Calculated properties

| Formula | Theory | Remark | Result |
|---|---|---|---|
| CuAu(101) on LiNbO3(11−20) (lithium niobate structure) | r2SCAN+rVV10 | this method failed a lab check: a work of adhesion's change between two substrates | work of separation 1.16 J/m²; work of adhesion (at most twice the metal's surface energy) 1.16 J/m²; contact angle 100 degrees |
| HfO₂(210) (polar orthorhombic hafnia type) with a Fe(110) overlayer | r2SCAN+rVV10 | this method failed a lab check: a work of adhesion's change between two substrates | work of separation 1.77 J/m²; work of adhesion (at most twice the metal's surface energy) 1.77 J/m²; contact angle 112 degrees |
| HfMo₂(100) [Fd-3m]/SrBi₂Ta₂O₉(100) [Cmc2₁] | r2SCAN+rVV10 | this method failed a lab check: work of separation | work of separation 4.99 J/m² |
| YCu₅(0001) [P6/mmm]/InGaSb₂(100) [P-4m2] [zincblende (110)] | r2SCAN+rVV10 | this method failed a lab check: work of separation | work of separation 1.80 J/m² |
| CrO₂(110) [P4₂/mnm]/Ta₂Te₃(20-1) [C2/m] | r2SCAN+rVV10 | - | work of separation 0.465 J/m²; shortest distance across 2.44 Å; contact potential 1.36 eV |
| TiO₂(101) (rutile type) with a Cd(0001) overlayer | r2SCAN+rVV10 | this method failed a lab check: a work of adhesion's change between two substrates | work of separation 0.64 J/m²; work of adhesion (at most twice the metal's surface energy) 0.64 J/m² |
| InP(110) [F-43m]/AlInP₂(100) [P-4m2] [zincblende (110)] | r2SCAN+rVV10 | - | work of separation 2.00 J/m²; shortest distance across 2.36 Å; interface dipole -0.181 eV |
| Na(100) [Im-3m]/ThN(100) [Fm-3m] | r2SCAN+rVV10 | - | work of separation 0.650 J/m²; shortest distance across 2.57 Å; contact potential 0.370 eV |
| YCo₅(0001) [P6/mmm]/K₃P(0001) [P6₃/mmc] | r2SCAN+rVV10 | this method failed a lab check: work of separation | work of separation 0.783 J/m² |
| Ca(100) [Fm-3m]/HfTe₃(001) [P2₁/m] | r2SCAN+rVV10 | - | work of separation 1.67 J/m²; shortest distance across 3.11 Å; contact potential -2.08 eV |
| TiSe₂(0001) [P-3m1]/Ag₂BaSnSe₄(001) [I222] | r2SCAN+rVV10 | this method failed a lab check: work of separation | work of separation 0.254 J/m² |
| ZnS(110) [F-43m]/RbH(100) [Fm-3m], fit 3 | r2SCAN+rVV10 | - | work of separation 0.502 J/m²; shortest distance across 1.58 Å; interface dipole 1.81 eV |
| Pt(111) [Fm-3m]/TlBiS₂(0001) [R-3m] | r2SCAN+rVV10 | this method failed a lab check: work of separation | work of separation 0.929 J/m² |
| PbS(100) [Fm-3m]/Ba₂ZnN₂(001) [I4/mmm], fit 2 | r2SCAN+rVV10 | - | work of separation 0.664 J/m²; shortest distance across 2.21 Å; interface dipole 1.84 eV |
| RbH(110) [Fm-3m]/Al₂O₃(0001) [R-3c] | r2SCAN+rVV10 | - | work of separation 1.53 J/m²; shortest distance across 1.64 Å; interface dipole -1.64 eV |
| Fm-3m Au(100) on P4/mmm CoPt(001) | r2SCAN+rVV10 | - | work of separation 3.46 J/m²; shortest distance across 2.56 Å; contact potential 0.60 eV |
| Pm-3m ScPt3(100) on Ia-3d Y3Al5O12(100) | r2SCAN+rVV10 | this method failed a lab check: work of separation | work of separation 1.76 J/m² |
| Co2Si-type Ni₂Si(210) with an In(101) overlayer | r2SCAN+rVV10 | - | work of separation 1.99 J/m²; work of adhesion (at most twice the metal's surface energy) 1.03 J/m²; contact angle 0 degrees; spacing 1.93 Å |
| Ba₂ZnO₃(001) [C2/c]/BaSrTi₂O₆(110) [I4mm] [perovskite (100)] | r2SCAN+rVV10 | - | work of separation 2.42 J/m²; shortest distance across 1.83 Å; interface dipole -2.49 eV |
| PbI₂(0001) [P6₃mc] [4H polytype]/MoTe₂(0001) [P6₃/mmc] | r2SCAN+rVV10 | - | work of separation 0.205 J/m²; shortest distance across 3.88 Å; interface dipole -0.0349 eV |
| Si₂CN₄(100) [Aea2]/In₂O₃(100) [Ia-3] | r2SCAN+rVV10 | - | work of separation 1.73 J/m²; shortest distance across 1.57 Å; interface dipole -0.04 eV |
| In₅Cl₉(10-11) [R-3c]/Sr₃SiO₅(101) [P4/ncc] | r2SCAN+rVV10 | - | work of separation 0.85 J/m²; shortest distance across 1.98 Å; interface dipole 1.89 eV |
| Ni₃Si(110) [Pm-3m]/Nd₂O₂S(0001) [P-3m1] | r2SCAN+rVV10 | this method failed a lab check: work of separation | work of separation 2.25 J/m² |
| Fm-3m CaF2(111) on P-3m1 SrMg2As2(0001) | r2SCAN+rVV10 | - | work of separation 0.471 J/m²; shortest distance across 2.08 Å; interface dipole -0.912 eV |